Calculated properties

We ran PBEsol+DMFT on a (010) film of Ir2Pt (about 12 Å thick, with Rh for the outermost Ir) and found that its γ_el is 9.546 mJ/(mol K²). We ran PBEsol+DMFT on Nb4O5 (P42/nmc) and found that its γ_el is 4.707 mJ/(mol K²).